Q: What does GGA-PBE give for MoRe3 (I4/mmm)?
A: The volume of the conventional unit cell (Z = 2) is 121.8 Å³.

Q: What does rev-vdW-DF2 give for Pb2TeSe6 (C2/m)?
A: The conventional cell volume (18 atoms) is 502.0 Å³.

Q: What does GGA-PBEsol give for PbSe2 (Fd-3m)?
A: The volume of the conventional unit cell (Z = 16) is 1292 Å³ and the volume per atom is 26.93 Å³.

Q: What does PET-MAD-S 1.6 (machine-learned potential) give for K4OBr2 (I4/mmm)?
A: The volume of the conventional unit cell (Z = 2) is 440.2 Å³ and the volume per atom is 31.44 Å³.

Q: What does GGA-PBEsol give for ScLa2FeO6 (R-3) (remark: not the ground state; doubtful)?
A: The unit cell volume (hexagonal axes, 30 atoms) is 374.7 Å³.

Task: estimate the r²SCAN result for Ti4ON3 (Pm-3m).
Answer: cell volume 76.00 Å³ and number of atoms in the cell 8

Task: estimate the r²SCAN result for Ag2Cd2GaAlTe3Se3 (P1).
Answer: unit-cell volume 347.6 Å³ and number of formula units Z 1

Task: estimate the GGA-PBEsol result for Hf4C2TeSe (P-6m2).
Answer: conventional cell volume 130.0 Å³ and number of formula units Z 1

Task: estimate the GGA-PBEsol result for CaPb2Zr3O9 (Amm2).
Answer: unit cell volume 429.2 Å³ and number of atoms in the cell 30

Q: What does MACE-MPA-0 (machine-learned potential) give for Ti4NbCN4 (R3m)?
A: The unit cell volume (hexagonal axes, Z = 3) is 297.4 Å³ and the volume per atom is 9.914 Å³.

Q: What does HSE give for TbBiO3 (R-3)?
A: The volume of the unit cell (hexagonal axes) is 472.8 Å³ and the number of atoms in the cell is 30.

Task: estimate the r2SCAN+rVV10 result for IrB6O12 (R-3).
Answer: cell volume V (hexagonal axes) 662.3 Å³ and number of atoms in the cell 57